Simulation summary

## W2Ni (I4/mcm)
r2SCAN results
DOS near E$_{F}$ (about ±0.2 eV): 0.966 states/eV per atom

## spinel LiTi$_{2}$O$_{4}$ (Fd-3m)
r2SCAN results
bulk resistivity times mean free path, ρ$_{0λ}$: 27.5 10⁻¹⁶ Ω m²
ρ$_{0λ}$ along the optimal transport axis: 27.5 10⁻¹⁶ Ω m²
ρλ figure of merit along the least favorable axis: 27.5 10⁻¹⁶ Ω m²
degree of current spin polarization (negative when minority-spin dominated): 7 %

## HfS$_{2}$ (hafnium disulfide) (Pca2$_{1}$)
AM05 results
remark: doubtful: it includes the strain energy of another functional's geometry
formation energy: -1.4 eV/atom

## Ag$_{4}$CuNiAl$_{2}$Te$_{8}$ (C2)
LDA results
remark: doubtful: it includes the strain energy of another functional's geometry
enthalpy of mixing ΔH$_{mix}$ from the I-4 end members Ag$_{2}$CuAlTe$_{4}$ and Ag$_{2}$NiAlTe$_{4}$: -1.385 meV/atom

## Lu5SbTe5 (C2/m)
r2SCAN results
α²F-weighted log-average phonon energy from r2SCAN: 10.0 meV
r2SCAN-calculated λ × mean-squared phonon energy: 36 meV²

## LaOI on HfS2
r2SCAN+rVV10 with HSE06 band edges results
remark: this method failed a lab check: barrier for holes
valence band offset ΔE$_{v}$ (positive if lower in LaOI): 0.102 eV

## CaAlO(BO$_{3}$) (Ccc2)
GW (G0W0 from r2SCAN) results
calculated band-gap energy: 8.0 eV

## Zr$_{16}$Mo$_{4}$C$_{19}$ (R3m), spin-paired calculation
r2SCAN results
calculated band-gap energy: 0.0 eV

## LaPt$_{2}$Si (R-3m)
HSE06 results
calculated band-gap energy: 0.0 eV

## Pt$_{2}$SnS$_{6}$ (P-31m), temperature: 300
Boltzmann equation in r2SCAN+rVV10 results
average lattice thermal conductivity at 300 K (r2SCAN+rVV10): 35.4 W/m·K
minimum principal component of κ$_{ph}$(300 K) from the BTE at the r²SCAN level: 1.76 W/m·K
ratio of largest to smallest principal lattice thermal conductivity at 300 K from the phonon Boltzmann equation at the r²SCAN level: 29.66
mean relative phonon linewidth at 300 K (BTE, r2SCAN): 0.44 %
off-diagonal fraction κ$_{OD}$/κ$_{L}$ at 300 K (BTE, r2SCAN): 0.66 %

## 6R-lead(II) iodide, n-type conduction
r2SCAN + SOC results
highest power factor normalised by the relaxation time at 300 K: 6.1 ×10¹⁰ W/(m K² s)
highest power factor normalised by the relaxation time at 600 K: 13 ×10¹⁰ W/(m K² s)
highest power factor normalised by the relaxation time at 900 K: 19 ×10¹⁰ W/(m K² s)

## ordered Ba$_{2}$NI$_{0.5}$Br$_{0.5}$ (R-3m)
r2SCAN+rVV10 results
energy above the ground-state hull: 1 meV/atom
E$_{coh}$ per atom: 4.08 eV/atom
density: 5.42 g/cm3
formation energy E$_{f}$ calculated with spin–orbit coupling (SOC): -1.399 eV/atom

## CoMn$_{2}$Se$_{4}$ (C2/m)
r2SCAN results
Co magnetic moment: 1.30 μB
Mn magnetic moment: 3.91 μB

## TlBr$_{2}$Cl(101) slab (Pnna)
HSE06, as a correction to r2SCAN+rVV10 results
surface ionization energy I from DFT-HSE06: 8.22 eV

## Hg2GeSiP4 (I-4), neutral Hg vacancy, site 2c at 0 0.5 0.25, Hg-rich
r2SCAN results
ΔE$_{f}$: 1.7 eV

## LiTl(CO$_{3}$)$_{2}$ (R-3)
r2SCAN results
volume per atom: 10 Å³/atom